Simulation summary

1. CuNi2O8P2 (No. 14), at 300 kelvin: r2SCAN+U lattice thermal conductivity within one 100 nm grain (a) 5.9 W/(m K), lattice thermal conductivity within one 100 nm grain (b) 5.3 W/(m K), lattice thermal conductivity within one 100 nm grain (c) 5.6 W/(m K)